Task: estimate the r2SCAN result for diamond cubic Si [Fd-3m].
Answer: conventional cell volume 161.4 Å³ and number of atoms in the cell 8

Q: What does PET-OMAD-S (machine-learned potential) give for HgInGaTe₄ [No. 82]?
A: The unit cell volume (14 atoms) is 465.1 Å³.

Task: estimate the PBE result for Y₃Cu₂ [No. 127].
Answer: unit cell volume 236.1 Å³ and number of formula units Z 2

Task: estimate the PBE+D3 result for In₆AsSb₅ [No. 8].
Answer: cell volume V (24 atoms) 833.4 Å³ and volume per atom 34.72 Å³

Q: What does PBE give for B1 rubidium fluoride?
A: The unit cell volume is 189.3 Å³, the number of formula units Z is 4 and the volume per atom is 23.66 Å³.

Q: What does r2SCAN give for VGeO₂ [No. 166]?
A: The unit cell volume (hexagonal axes, Z = 3) is 144.6 Å³.

Task: estimate the PBEsol result for CdTiO₂Se [No. 123].
Answer: conventional cell volume 76.94 Å³, number of atoms in the cell 5 and volume per atom 15.39 Å³

Q: What does r2SCAN give for In5Ga2PSb6 [R3m]?
A: The unit cell volume (hexagonal axes, 42 atoms) is 1344 Å³ and the volume per atom is 32.00 Å³.